Sn6EuNa8 (P2_1/m, #11) by r²SCAN => mean Bader basin volume (Na) 12.7 Å³, mean Bader basin volume (Eu) 23.6 Å³, mean Bader basin volume (Sn) 57.2 Å³
Ca3Ir2Si3 (Cmcm) by r²SCAN => mean Bader basin volume (Ca) 14.0 Å³, mean Bader basin volume (Ir) 29.4 Å³, mean Bader basin volume (Si) 21.3 Å³